YNbN2 (space group P63/mmc), holes
functional: HSE06 + SOC
Seebeck coefficient (1e+18 cm⁻³ doping, 900 K): 62 μV K⁻¹
Seebeck coefficient (1e+19 cm⁻³ doping, 900 K): 194 μV K⁻¹
Seebeck coefficient (1e+20 cm⁻³ doping, 900 K): 113 μV K⁻¹

ordered Cd₀.₂Zn₀.₈O (space group I-4m2), electrons
functional: r²SCAN + SOC
remark: The undoped crystal's own electrons and holes change the coefficient by 10 μV/K or more up to 10¹⁸ per cm³ at 900 K, and the second set's often at heavier doping and lower temperature too. Those values hang on the gap, and on giving electrons and holes the same relaxation time. r2SCAN usually makes a gap too narrow. HSE06 gives these bands a gap of 1.88 eV
Seebeck coefficient (1e+18 cm⁻³ doping, 900 K): -332 μV K⁻¹
Seebeck coefficient (1e+19 cm⁻³ doping, 900 K): -221 μV K⁻¹
Seebeck coefficient (1e+20 cm⁻³ doping, 900 K): -85 μV K⁻¹

V₂Mo₂O₁₁ (space group R-3m), holes
functional: r²SCAN + SOC
remark: The undoped crystal's own electrons and holes change the coefficient by 10 μV/K or more up to 10¹⁸ per cm³ at 600 K and up to 10¹⁹ at 900 K, and the second set's often at heavier doping and lower temperature too. Those values, of which some even have their sign reversed, hang on the gap, and on giving electrons and holes the same relaxation time. r2SCAN usually makes a gap too narrow. HSE06 gives these bands a gap of 1.74 eV
Seebeck coefficient (1e+18 cm⁻³ doping, 900 K): -261 μV K⁻¹
Seebeck coefficient (1e+19 cm⁻³ doping, 900 K): 446 μV K⁻¹
Seebeck coefficient (1e+20 cm⁻³ doping, 900 K): 462 μV K⁻¹
Seebeck coefficient (1e+21 cm⁻³ doping, 900 K): 267 μV K⁻¹

yttrium scandate (space group Imma), holes
functional: HSE06 + SOC
Seebeck coefficient (1e+18 cm⁻³ doping, 900 K): 700 μV K⁻¹
Seebeck coefficient (1e+19 cm⁻³ doping, 900 K): 503 μV K⁻¹
Seebeck coefficient (1e+20 cm⁻³ doping, 900 K): 309 μV K⁻¹
Seebeck coefficient (1e+21 cm⁻³ doping, 900 K): 146 μV K⁻¹

Nb₂FePdSn₂ (space group I-42d), holes
functional: HSE06 + SOC
Seebeck coefficient (1e+18 cm⁻³ doping, 900 K): 40 μV K⁻¹
Seebeck coefficient (1e+19 cm⁻³ doping, 900 K): 484 μV K⁻¹
Seebeck coefficient (1e+20 cm⁻³ doping, 900 K): 372 μV K⁻¹
Seebeck coefficient (1e+21 cm⁻³ doping, 900 K): 184 μV K⁻¹

SrScSi₄N₇ (space group P6₃mc), holes
functional: HSE06 + SOC
Seebeck coefficient (1e+18 cm⁻³ doping, 900 K): 779 μV K⁻¹
Seebeck coefficient (1e+19 cm⁻³ doping, 900 K): 581 μV K⁻¹
Seebeck coefficient (1e+20 cm⁻³ doping, 900 K): 382 μV K⁻¹
Seebeck coefficient (1e+21 cm⁻³ doping, 900 K): 183 μV K⁻¹

SrBiCuSe3 (space group P21/m), holes
functional: r²SCAN + SOC
remark: The undoped crystal's own electrons and holes change the coefficient by 10 μV/K or more up to 10¹⁸ per cm³ at 300 K, up to 10¹⁹ at 600 K and up to 10²⁰ at 900 K, and the second set's often at heavier doping and lower temperature too. Those values, of which some even have their sign reversed, hang on the gap, and on giving electrons and holes the same relaxation time. r2SCAN usually makes a gap too narrow. HSE06 gives these bands a gap of 0.93 eV
Seebeck coefficient (1e+18 cm⁻³ doping, 900 K): -94 μV K⁻¹
Seebeck coefficient (1e+19 cm⁻³ doping, 900 K): -60 μV K⁻¹
Seebeck coefficient (1e+20 cm⁻³ doping, 900 K): 177 μV K⁻¹
Seebeck coefficient (1e+21 cm⁻³ doping, 900 K): 76 μV K⁻¹

lanthanum lutetium oxide (space group R-3c), electrons
functional: r²SCAN + SOC
remark: The electrons are so heavy that they may hop rather than move in bands, which the calculation assumes
Seebeck coefficient (1e+18 cm⁻³ doping, 900 K): -899 μV K⁻¹
Seebeck coefficient (1e+19 cm⁻³ doping, 900 K): -700 μV K⁻¹
Seebeck coefficient (1e+20 cm⁻³ doping, 900 K): -502 μV K⁻¹
Seebeck coefficient (1e+21 cm⁻³ doping, 900 K): -303 μV K⁻¹